- Rh2AgB in R-3m: DFT-r2SCAN energy above hull 87 meV/atom, cohesive energy 5.13 eV/atom, states at Fermi level 0.49 per eV per atom, unenhanced Sommerfeld coefficient 4.60 mJ/(mol K²), density 10.35 g/cm³
- Ti3P2S8 in P-3m1: r2SCAN+rVV10 energy above hull 128 meV/atom, cohesive energy 4.56 eV/atom, states at Fermi level 0.30 per eV per atom, unenhanced Sommerfeld coefficient 9.2 mJ/(mol K²), density 2.61 g/cm³